When W2TaHfSi2 (Fmm2, no. 42) is calculated with GGA-PBEsol, the density of states within about 0.2 eV of the Fermi level is 0.721 states/eV per atom, the shear modulus (Hill average) is 118.3 GPa, the Young's modulus (Hill average) is 303.5 GPa, the Drude plasma energy (mean over directions) is 4.165 eV, the resistivity times mean free path, ρλ (mean over directions) is 11.56 10⁻¹⁶ Ω m² and the Poisson's ratio (Hill average) is 0.282.
When PtPd2Fe (P4/mmm, no. 123) is calculated with r²SCAN, the states at Fermi level with spin-orbit coupling is 0.63 per eV per atom.
We ran HSE on the CuAlSe2(110)/ZnSnP2(110) heterojunction (remark: not checked against measurements) and found that its valence offset (film less substrate) is -0.25 eV and its conduction offset (film less substrate) is 0.33 eV.
When IrCr (Pmma, no. 51) is calculated with r²SCAN, the log moment slope with log volume is 1.99 and the hydrostatic bulk modulus is 231 GPa.
We ran PBEsol+DMFT on TiAg2BeSe4 (I-4, no. 82) (at 3 gigapascals) and found that its largest lasting moment of a d shell in the paramagnet is 0.008 μB and its largest instantaneous moment of a d shell is 1.493 μB.
When an interstitial hydrogen atom in In2Ca3Si3O12 (Ia-3d, no. 230) is calculated with r2SCAN with HSE06 band edges, the transition level above valence band (+1/-1) is 3.99 eV and the transition level below conduction band (+1/-1) is 1.68 eV.
When ZrNbRe2 (P4/mmm) (+2.25% shear strain between [100] and [001]) is calculated with r²SCAN, the lowest optical phonon at the zone centre (negative if imaginary) is 125.6 cm⁻¹.
When Bi5InNb3 (P6/mmm, no. 191) is calculated with r2SCAN+rVV10, the field gradient Vzz (Nb) is -13.1 ×10²¹ V/m², the field gradient's asymmetry (Nb) is 0.56, the quadrupole coupling size (Nb) is 101 MHz, the highest NQR line (Nb) is 16.4 MHz, the field gradient Vzz (In) is -1.39 ×10²¹ V/m² and the field gradient's asymmetry (In) is 0.00.
When Ga3Er (Pm-3m, no. 221) is calculated with r²SCAN, the colour CIELAB (L*) is 87, the colour CIELAB (a*) is -2, the colour CIELAB (b*) is -1 and the colour CIELAB (C*) is 2.
We ran HSE on B2 FeCo (Pm-3m, no. 221) ((110) in-plane biaxial strain of +2.4%) and found that its net moment is 2.5 μB per atom. When unstrained FeCo (CsCl type (B2), Pm-3m) is measured, the saturation moment per atom is 2.35 μB (atomically ordered).
When ScFeLi2O4 (Imma, no. 74) is calculated with r2SCAN+U shifted to the HSE06 gap, the refractive index at long wavelengths is 2.01, the electronic permittivity is 4.02, the refractive index at 589 nm is 2.07, the birefringence at long wavelengths is 0.025, the birefringence at 589 nm is 0.039 and the Abbe number is 22.
When a self-trapped electron in Ag2CdSiS4 (Pmn21) is calculated with r²SCAN (remark: no self-trapped carrier was found), the trapping energy is 0.00 eV.
When YAg8Zn4 (I4/mmm) is calculated with r²SCAN, the electrons per atom (filled shells, Y 4d) is 2.2, the band centre from the Fermi level (filled shells, Y 4d) is -2.30 eV, the electrons per atom (filled shells, Ag 4d) is 9.9, the band centre from the Fermi level (filled shells, Ag 4d) is -5.11 eV, the electrons per atom (filled shells, Zn 3d) is 10 and the band centre from the Fermi level (filled shells, Zn 3d) is -7.69 eV.
We ran LDA on SrMg2F6 (P-31m) and found that its bulk modulus is 80 GPa.
We ran PET-OMat-S (machine-learned potential) on Pt2Nb2GeSi (Pmc21, no. 26) and found that its lowest optical phonon at the zone centre (negative if imaginary) is 75.77 cm⁻¹.
We ran HSE on EuSHBr (P63mc, no. 186) and found that its theoretical least direct gap is 2.89 eV.
We ran HSE on interstitial nitrogen in 3R β-CuSCN and found that its transition level above valence band (-1/-2) is 1.80 eV and its transition level below conduction band (-1/-2) is 1.62 eV.
When a chemically disordered alloy of Sr(InxY1−x)2O4 (x = 0.125) (Pnma, no. 62) is calculated with HSE, the theoretical band gap is 5.2 eV.
We ran r2SCAN shifted to the HSE06 gap on Ba3Si2B6O16 (P-1, no. 2) and found that its refractive index at long wavelengths is 1.68, its electronic permittivity is 2.82, its refractive index at 589 nm is 1.69, its birefringence at long wavelengths is 0.024, its birefringence at 589 nm is 0.025 and its Abbe number is 79.
When the (010) surface of Ca2SbF (Cmce) (ending in F over Ca, from the bulk band edges) is calculated with r2SCAN+rVV10, the surface electron affinity is 1.8 eV.
When CrAsTe (P213) (at 600 K) is calculated with r²SCAN, the median free path (heat carriers) is 69 nm, the median speed (heat carriers) is 2.4 km/s and the median lifetime (heat carriers) is 27 ps.
We ran r2SCAN+U+rVV10 on NiHN3O9 (Cc, no. 9) and found that its volume is 12 Å³ per atom.
When Sn4AgMg3Sr2 (P-4m2, no. 115) is calculated with r²SCAN, the reflectance (450 nm) is 56 %, the reflectance (550 nm) is 43 %, the reflectance (633 nm) is 41 % and the reflectance (650 nm) is 42 %.
We ran r2SCAN+rVV10 on TaBaCs5P4 (Cc, no. 9) and found that its volume is 38 Å³ per atom.